Calculated properties

HSEsol gives the (101̄0) surface plane of YNi₂Ge (P6₃/mmc) (film 10.5 angstroms in thickness) a WF of 3.47 eV.

r²SCAN predicts that the (100) surface plane of A15 V₃Sb (terminated by V₂Sb over V) has a WF of 4.00 eV.